Computed values

Au<sub>7</sub>Ca<sub>3</sub>Ge<sub>4</sub> (space group C2/m) | r2SCAN | computed band gap including spin-orbit coupling 0.00 eV
C<sub>12</sub>H<sub>16</sub>FeN<sub>6</sub>O<sub>2</sub>S<sub>2</sub> (space group P-1) | r²SCAN+rVV10 | density-of-states mass of conduction electrons 4.5 m₀ | effective DOS N<sub>c</sub> (T = 300 K) 2.4e+20 cm⁻³ | energy offset of the second conduction band from the first 0.59 eV | hole DOS mass m<sub>dh</sub> 19 m₀ | VB effective density of states at room temperature 2.1e+21 cm⁻³ | energy spacing of the two uppermost valence bands 0.12 eV
demicheleite-(Br) (BiSBr) (space group Pnma) | PBE0@PBE | computed band gap E<sub>g</sub> 3.3 eV; vs experiment: band gap 1.88 eV (SbSI type)
Mo<sub>2</sub>SSe<sub>3</sub> (space group P-1) | r²SCAN+rVV10 | V/N 21 A^3/atom
Bi2TeO6 (space group Cmce) | r2SCAN | energy spacing of the two uppermost valence bands 0.17 eV
Ir<sub>3</sub>MoTi<sub>4</sub> (space group I4/mmm) | PBEsol | compression modulus 237 GPa
GeSc2S2Te2 (space group Pmm2) | HSE06 | computed band gap E<sub>g</sub> 0.3 eV
Ag2MgC2O6 (space group R-3) | r2SCAN (remark: doubtful) | m<sub>h</sub>* (harmonic average over directions) 4.125 m₀
CdHgMg<sub>2</sub>Se<sub>4</sub> (space group I-42m), cadmium vacancy (V<sub>Cd</sub>), in the growth that favours it most | r²SCAN+rVV10 with HSE06 band edges (remark: further charges may be stable) | E<sub>f</sub>(q = +4, E<sub>F</sub> = E<sub>VBM</sub>) 1.63 eV | E<sub>f</sub>(q = +3, E<sub>F</sub> = E<sub>VBM</sub>) 1.30 eV | E<sub>f</sub>(q = +2, E<sub>F</sub> = E<sub>VBM</sub>) 1.23 eV | E<sub>f</sub>(q = 0, E<sub>F</sub> = E<sub>VBM</sub>) 2.19 eV | E<sub>f</sub>(q = -1, E<sub>F</sub> = E<sub>VBM</sub>) 2.85 eV | E<sub>f</sub>(q = -2, E<sub>F</sub> = E<sub>VBM</sub>) 4.01 eV
Ge<sub>2</sub>Rh<sub>2</sub>Sr (space group I4/mmm) | r2SCAN | percent expansion of the a axis for 1% volume expansion 0.18 | percentage change in lattice constant c for a volume change of 1% 0.64
Tl3ZrF7 (space group R3m) | r2SCAN | electron mass m* in the basal (ab) plane 0.67 m₀ | electron effective mass along c 1.1 m₀
Ge<sub>10</sub>Te<sub>10</sub>Se<sub>80</sub> glass (at.%) | r²SCAN+rVV10 (remark: a learned potential made the glass; its conductivities tend to be high) | minimum thermal conductivity at room temperature (Cahill-Pohl model) 0.22 W m-1 K-1 | Cahill–Pohl κ<sub>min</sub> in the high-temperature limit 0.22 W m-1 K-1 | longitudinal sound velocity 1.96 km s⁻¹ | transverse speed of sound 1.03 km s⁻¹